Calculated properties

r2SCAN+rVV10 predicts that a nanosheet of ordered Hf0.5Zr0.5S1.5Se0.5 (C2/m, no. 12) (1L) (remark: doubtful: it includes the strain energy of another functional's geometry) has an E_f of -1.73 eV/atom.
HSE06 gives Al4CuIr (R-3m, no. 166) a min. optical phonon freq. at Γ (imag. as negative) of 86.21 1/cm.
r2SCAN predicts that RhNiGe2 (Pmn21, no. 31) has an E_f of -0.41 eV/atom.
PBEsol gives beryllium replacing lead (Be_Pb) in rock salt PbSe (Fm-3m, no. 225) (site fraction 1/16) (remark: doubtful: a label or description may not fit the structure that was computed) a mean distance between the dopant and its 6 nearest neighbours of 2.789 angstrom.
r2SCAN+rVV10 gives a SnO2(100)/SrGa4O7(001) junction, fit 2 an ideal work of separation of 2.19 J m⁻², a shortest nearest-neighbour distance across the interface of 1.89 angstrom and an interface dipole potential of 1.37 eV.
r2SCAN gives Sc3Si5 on top of CdZnTe2(001) an areal energy density of the interface of -0.14 J m⁻².
r2SCAN predicts that ZrZnMgO4 (Imma, no. 74) has an ω_max of 708 1/cm, a highest LO phonon frequency at Γ of 708 1/cm, a ⟨ωph⟩ of 353 1/cm, a Debye temperature ΘD based on the mean phonon frequency ⟨ω⟩ of 678 K, a maximum phonon gap of 22 1/cm and a ZPVE of 65.7 meV/atom.
r2SCAN+rVV10 gives CmHCl2 (R3m, no. 160) a constant-volume specific heat (Cv, 298 K) of 0.236 kJ/(kg K).